At the r2SCAN+rVV10 level, Na2PmYTe4 (P2/m) shows an electron effective mass of 0.48 m0.
At the r2SCAN+SOC level, RaHf(PO4)2 (C2/m) shows a r²SCAN bandgap including SOC of 5.55 eV.
According to GGA-PBEsol, rhombohedral nickel carbide (under biaxial strain of +2.4% in the (0001) plane, other dimensions fixed) has a min. optical phonon freq. at Γ (imag. as negative) of 128.7 cm⁻¹.
At the r2SCAN+rVV10 level, monoclinic Tl3YSn2Se6 (C2/m, no. 12) shows an average interband contribution to Im(ε) in the 800–2500 nm range of 3.9.
At the a hydrogen-like model (on r2SCAN's band mass) level, Te on As's site in Al2BiAs (I-42d) (remark: a hydrogen-like estimate) shows a donor level below the CBM (HSE06) of 0.01 eV and a deepest defect level from the nearest band edge (HSE06) of 0.01 eV.
At the r2SCAN+rVV10 level, amorphous In56Mg24Si20 oxide (remark: a learned potential made the glass) shows a harmonic heat capacity at 500 K of 0.547 J/g·K and a harmonic heat capacity at 600 K of 0.567 J/g·K.
According to r²SCAN, monoclinic Sc4Zn2Al5 (P2/m, no. 10) has a Sc-3d N(E_F) per eV per Sc atom of 1.08, a Zn-3d N(E_F) per eV per Zn atom of 0.018 and an Al-3p N(E_F) per eV per Al atom of 0.32.
According to r2SCAN+U+rVV10 shifted to the HSE06 gap, trigonal CsTmMnBr6 (P312, no. 149) (remark: 4f levels left out) has a direct absorption onset at α = 1 μm⁻¹ of 5.16 eV, a calculated absorption onset energy minus bandgap of 0.22 eV, a direct absorption onset at α = 10 μm⁻¹ of 5.71 eV, an optical absorption coefficient for vertical transitions at a wavelength of 589 nm of 0.00 per μm and an ideal solar conversion efficiency of a 0.5 micron thick PV cell without phonon-assisted absorption of 0.0 %.